We ran HSE06 hybrid DFT on Hg₂UO₄ (C2/m) and found that its calculated minimum vertical gap between the valence and conduction bands is 2.07 eV. When Mg₂ZnAsP (P2/m) is calculated with r2SCAN meta-GGA, the volume per atom is 19.2 A^3/atom.